Ir1 Mo1 Nb2 in P4/mmm by DFT (r2SCAN) => real relative permittivity (n² − k²) at 633 nm -11, optical dielectric constant (imaginary part, 633 nm) 37
N2 Rh1 Sr2 in I4/mmm by DFT (r2SCAN) => real relative permittivity (n² − k²) at 633 nm 12, optical dielectric constant (imaginary part, 633 nm) 4.6